Computed values

| Formula | Method | Remark | EWF [eV] |
|---|---|---|---|
| largely disordered CdHf on a-HfO₂, interfacial oxygen 7 nm⁻² | r2SCAN | a learned potential made the glass; this method failed its lab check | 3.681 |